formula, symmetry, theory, calculated electronic band gap [eV], experimental value
geikielite (MgTiO3), R-3, hybrid DFT (HSE06), 5.32, band gap 3.7 eV (298 K)
InBiS, "C2/m, no. 12", hybrid DFT (HSE06), 0.71, -
Ca3TaTi2O9, P-3m1, MS-B86bl, 0.00, -
CuTe2Se2, "C2/c, no. 15", hybrid DFT (HSE06), 0.00, -
pyrochlore Hf2La2O7, -, RPBE, 4.18, "Hf2La2O7 (Fd-3m): band gap 5.6 eV (film, photoconductivity)"
NiHf6Te2, "P-62m, no. 189", DFT (r2SCAN), 0.00, -
YTlTe4, "P4/mcc, no. 124", hybrid DFT (HSE06), 0.39, -
La2Co15Cu2, R-3m, DFT (r2SCAN), 0.00, -
Bi2O5S, "Pc, no. 7", hybrid DFT (HSE06), 4.00, -
Cr2Se3, "C2/m, no. 12", DFT (r2SCAN), 0.00, -
WMgN2, "P31, no. 144", hybrid DFT (HSE06), 1.98, -
ScPdAg, Cmcm, hybrid DFT (HSE06), 0.00, -
SnAg2SrF8, "P2/m, no. 10", hybrid DFT (HSE06), 3.28, -
In3Gd12PbO24, "R-3, no. 148", DFT (r2SCAN), 0.45, -
Pa2Cs3Se5F2, "I4/mmm, no. 139", hybrid DFT (HSE06), 1.50, -
C14H8O2, P21/c, MS1, 2.59, -